Calculated properties

Ta2N [P-31m], under uniaxial strain of -1.2% in the [1-100] direction
functional: PET-MAD-S 1.6 (machine-learned potential)
atomic volume: 13.3 A^3/atom